Formula, Symmetry, Theory, Result
RuAs4, C2221, hybrid DFT (HSE06), cell volume 372.3 Å³; number of atoms in the cell 20
CrReO6, P4mm, DFT-PBEsol, unit cell volume 101.5 Å³; number of formula units Z 1